Calculated properties

We ran r2SCAN+D4 on tetragonal Cu₂LuLaO₂Se₂ (space group P4mm, tetragonal) (-1% (100) biaxial strain) and found that its energy difference ΔE with respect to the unstrained lattice is 1.861 meV atom⁻¹ and its avg. in-plane stress (+ = tension) is -1.804 GPa.